First-principles data

BLYP run on Ce7Ni3 (space group #186) finished: conventional cell volume = 527.0 Å³, number of atoms in the cell = 20, volume per atom = 26.35 Å³
SevenNet-l3i5 (machine-learned potential) run on InGa2N3 (space group #156) finished: unit cell volume (Z = 1) = 79.11 Å³, volume per atom = 13.18 Å³
GGA-PBEsol run on YTaB4 (space group #47) finished: volume of the conventional unit cell (Z = 1) = 60.93 Å³
HSE12 run on rock-salt ScN (space group Fm-3m) finished: cell volume V (8 atoms) = 90.70 Å³
PET-OMat-S (machine-learned potential) run on Mn8Co10NiPd (space group #139) finished: volume of the unit cell (40 atoms) = 467.7 Å³
GGA-PBEsol run on Ba2TiSnO6 (space group P4/mmm) finished: unit-cell volume (Z = 1) = 134.0 Å³
PET-OMat-S (machine-learned potential) run on BaScAu2 (space group #123) finished: unit cell volume = 101.1 Å³, number of atoms in the cell = 4
r²SCAN run on Ti3Co2Pt (space group #123) finished: unit cell volume = 85.32 Å³, number of atoms in the cell = 6
r2SCAN+SOC run on Ir2ZnAl (space group #123) finished: unit cell volume = 53.75 Å³, number of atoms in the cell = 4
r2SCAN+U run on Cu3(AsO4)2 (space group #2) finished: conventional cell volume (Z = 1) = 153.3 Å³, volume per atom = 11.79 Å³
r²SCAN run on VCrIr3 (space group #2) finished: unit cell volume (Z = 2) = 137.2 Å³
DFT-LDA run on LiTe (space group P-1) finished: unit cell volume (4 atoms) = 103.1 Å³
PET-OMat-S (machine-learned potential) run on ZrTi3Re8 (space group P3m1) finished: unit cell volume (12 atoms) = 200.4 Å³
PBE+D3 run on LiCl (space group #221) finished: unit cell volume (Z = 1) = 35.03 Å³
PBE0 run on Ag2YGaSe4 (space group #82) finished: unit cell volume (16 atoms) = 445.6 Å³
r²SCAN run on Sc3Ni (space group #63) finished: cell volume V = 333.1 Å³, number of formula units Z = 4
HSEsol run on Mg6PdTi5Br36 (space group P321) finished: volume of the conventional unit cell = 1397 Å³, number of atoms in the cell = 48
r²SCAN run on christelite (Cu2Zn3(SO4)2(OH)6·4H2O) finished: volume of the conventional unit cell (Z = 1) = 357.6 Å³
r²SCAN run on Ta2Os2Ga (space group #166) finished: cell volume (hexagonal axes) = 232.1 Å³, number of atoms in the cell = 15
HSE run on In2CuO4 (space group #139) finished: volume of the unit cell (Z = 2) = 159.7 Å³
r2SCAN+rVV10 run on Rb3Ac2PuSe6 (space group #12) finished: volume of the unit cell = 829.2 Å³, number of atoms in the cell = 24
r2SCAN+rVV10 run on C10H20I2Si2 (space group #2) finished: cell volume V = 788.1 Å³, number of formula units Z = 2, volume per atom = 11.59 Å³
SevenNet-0 (machine-learned potential) run on orthorhombic perovskite BaTiO3 finished: conventional cell volume = 136.1 Å³, number of formula units Z = 2, volume per atom = 13.61 Å³
r²SCAN run on Fe7Si3 (space group #166) finished: cell volume (hexagonal axes) = 321.0 Å³, number of atoms in the cell = 30
GGA-PBE run on CoMn (space group #221) finished: unit cell volume (Z = 1) = 23.33 Å³
DFT-LDA run on Rb2NaRhF6 (space group #225) finished: volume of the conventional unit cell (40 atoms) = 566.7 Å³, volume per atom = 14.17 Å³
HSE run on CsAsN2 (space group #227) (remark: doubtful: two programs disagree under PBEsol) finished: unit cell volume = 530.1 Å³, number of formula units Z = 8
r2SCAN+rVV10 run on CoGeNS2 (space group #14) finished: unit cell volume = 297.2 Å³, number of atoms in the cell = 20
PET-MAD-S 1.6 (machine-learned potential) run on InBN2 (space group #156) finished: unit cell volume (4 atoms) = 42.21 Å³, volume per atom = 10.55 Å³
TM run on In4BiAs2Sb (space group #115) finished: unit-cell volume = 255.2 Å³, number of atoms in the cell = 8
PET-OMAD-S (machine-learned potential) run on ZrTi4C5 (space group #87) finished: conventional cell volume = 210.3 Å³, number of atoms in the cell = 20
GGA-PBE run on CuSbZr2O6 (space group #123) finished: unit cell volume = 138.4 Å³, number of formula units Z = 1, volume per atom = 13.84 Å³